Calculated properties

crystal & symmetry & functional & result \\
\hline
LaAg$_2$Al & P6$_3$/mmc & r2SCAN & unit-cell volume 184.2 Å³; number of atoms in the cell 8 \\
LiYTe$_2$ & I4$_1$/amd & r2SCAN & unit cell volume (Z = 4) 466.1 Å³ \\
Cs$_4$MnNi$_3$F$_{12}$ & R-3m & PBE+U & unit cell volume (hexagonal axes, 60 atoms) 1012 Å³ \\
V$_3$O$_3$Cl$_2$F & I4/m & r²SCAN+U & cell volume V 1215 Å³; number of atoms in the cell 72; volume per atom 16.87 Å³ \\
ZrPd & P4/nmm & PBEsol & volume of the conventional unit cell 72.41 Å³; number of atoms in the cell 4 \\
UPtAs & P6$_3$/mmc & r2SCAN & unit cell volume (Z = 4) 251.8 Å³; volume per atom 20.98 Å³ \\
alpha-diiron trioxide & R-3c & BEEF-vdW & unit cell volume (hexagonal axes) 308.7 Å³; number of atoms in the cell 30 \\
Hf4ZnIn3 & I4/mmm & PET-OMat-S (machine-learned potential) & unit cell volume (16 atoms) 332.7 Å³; volume per atom 20.79 Å³ \\
TlAg$_3$F$_6$ & P2$_1$/c & r²SCAN+rVV10 & volume of the conventional unit cell 295.0 Å³; number of formula units Z 2 \\
TcPt$_8$ & I4/mmm & r2SCAN & cell volume 273.8 Å³; number of formula units Z 2 \\
C18H42B20 & P-1 & r²SCAN+rVV10 & unit cell volume 708.8 Å³; number of formula units Z 1; volume per atom 8.860 Å³ \\
BeCdGe$_2$P$_4$ & I-4 & MACE-MPA-0 (machine-learned potential) & cell volume V 325.1 Å³; number of formula units Z 2 \\
In4GaAsSb4 & R3m & PET-OMat-S (machine-learned potential) & unit cell volume (hexagonal axes) 1016 Å³; number of formula units Z 3; volume per atom 33.87 Å³ \\
HgZnTeS & R3m & r2SCAN & unit cell volume (hexagonal axes, 12 atoms) 325.0 Å³; volume per atom 27.08 Å³ \\
β-trilithium nitride & P6$_3$/mmc & r2SCAN & unit cell volume 67.48 Å³; number of atoms in the cell 8 \\
CaInPuCl$_6$ & P-31c & r²SCAN+U & unit cell volume 594.9 Å³; number of formula units Z 2 \\
C$_{14}$H$_{13}$N$_3$O$_6$ & P2$_1$ & r²SCAN+rVV10 & unit-cell volume 691.9 Å³; number of atoms in the cell 72 \\
Rb$_3$GaF$_6$ & Fm-3m & r²SCAN+rVV10 & cell volume (40 atoms) 718.4 Å³ \\
hcp elemental cadmium & - & PBE & conventional cell volume 45.42 Å³; number of atoms in the cell 2 \\
HfZrCuP$_2$ & P-3m1 & r2SCAN & conventional cell volume (10 atoms) 162.1 Å³ \\
Mn$_2$SO$_4$ & P2/c & PBE & unit-cell volume (14 atoms) 231.5 Å³ \\
thortveitite-type zinc pyrovanadate & - & PET-MAD-S 1.6 (machine-learned potential) & cell volume V (22 atoms) 265.7 Å³ \\
TiPtZn$_2$ & F-43m & r2SCAN & cell volume (Z = 4) 232.8 Å³ \\
La2PdSiO6 & Pnma & r²SCAN+rVV10 & cell volume V 543.2 Å³; number of formula units Z 4 \\
K$_5$Mn$_6$Sb$_6$ & Cmm2 & PBE & unit cell volume (34 atoms) 1023 Å³ \\
beryllium difluoride (BeF$_2$) & P6$_1$ & r2SCAN & unit cell volume (18 atoms) 234.5 Å³ \\
Sr$_2$Ga$_3$Sn & Fmmm & r2SCAN & cell volume V (Z = 8) 1306 Å³ \\
HgZn$_3$Se$_3$S & Cm & r²SCAN+rVV10 & cell volume V 368.8 Å³; number of formula units Z 2 \\
ZrTiGe$_2$Si$_2$ & C2/m & PET-OMAD-S (machine-learned potential) & cell volume V 191.6 Å³; number of formula units Z 2 \\
MoF4 & Cmmm & r²SCAN+U & unit cell volume (10 atoms) 114.5 Å³; volume per atom 11.45 Å³ \\
BaAl$_4$Si$_3$ & P4/mmm & SevenNet-l3i5 (machine-learned potential) & volume of the unit cell 173.0 Å³; number of atoms in the cell 8 \\
SrAg$_3$GaSe$_4$ & Fdd2 & r²SCAN+rVV10 & unit cell volume 1675 Å³; number of atoms in the cell 72 \\